r²SCAN gives hexagonal PtGd3P3 (#194) (remark: the magnetic order is undecided) a total magnetization of 21.25 μB per formula unit.
optB86b-vdW gives monoclinic Pd2SeS3 (#9) a magnetic moment per formula unit of 0.00 μB.
GGA-PBE gives tetragonal InNi2MnHf (#136) (remark: another spin order may be lower) a total spin moment of 3.44 μB/formula unit.
r2SCAN+rVV10 gives triclinic TiCCl4F4 (#2) a total magnetic moment of 0.00 μB per formula unit.
GGA-PBE gives cubic AuSr (#221) a total spin moment of 0.00 μB per formula unit.
r2SCAN+rVV10 predicts that monoclinic Sc2S9 (#15) has a total spin moment of 0.00 μB/formula unit.
DFT-LDA gives orthorhombic Hf2B3 (#63) a magnetic moment of 0.00 μB/formula unit.
r²SCAN gives WNiB2 (Pnma) a magnetic moment of 0.00 μB per formula unit.
HSE predicts that orthorhombic MgSrGe (#62) has a net magnetisation per formula unit of 0.00 μ_B.
r²SCAN gives tetragonal AuZr (#123) a total spin moment of 0.00 μB per formula unit.
r²SCAN gives tetragonal FeMgGe (#129) a magnetic moment per formula unit of 2.51 μB.
r2SCAN+rVV10 predicts that orthorhombic BiPb2TlO4 (#35) has a magnetic moment of 0.00 μB per formula unit.